Computed values

PBE+D3(BJ) gives InGaO2 in P4mm a cell volume of 61.04 Å³ and a number of atoms in the cell of 4.
r²SCAN gives Fe2P-type CoNiP a cell volume (9 atoms) of 94.88 Å³.
r2SCAN+D3(BJ) predicts that C14H8Se2 in P2_1/c has a cell volume of 551.2 Å³ and a number of atoms in the cell of 48.
SOGGA predicts that DyRuAsO in P4/nmm has a cell volume of 125.8 Å³ and a number of atoms in the cell of 8.